Computed values

vdW-DF2 run on CdV2Te4 in C2/m finished: unit cell volume = 417.6 Å³, number of atoms in the cell = 14
SevenNet-l3i5 (machine-learned potential) run on AlIn5N6 in Cm finished: cell volume V (24 atoms) = 362.4 Å³
GFN1-xTB (tight binding) run on In2PAs in P-4m2 finished: cell volume V = 109.0 Å³, number of formula units Z = 1, volume per atom = 27.25 Å³
PET-OMat-S (machine-learned potential) run on Fe4PdNi7 in P-1 finished: unit cell volume = 138.4 Å³, number of formula units Z = 1
DFT-LDA run on In2AlP3 in I-4m2 finished: unit-cell volume = 277.5 Å³, number of atoms in the cell = 12
r2SCAN+U+rVV10 run on Cu2SbBr6 in C2/m finished: cell volume (Z = 2) = 522.5 Å³
DFT-LDA run on InSnSb in F-43m finished: unit cell volume = 365.8 Å³, number of formula units Z = 4, volume per atom = 30.48 Å³
GGA-PBEsol run on CdZn7Te8 in R3m finished: unit-cell volume (hexagonal axes) = 1377 Å³, number of formula units Z = 3, volume per atom = 28.68 Å³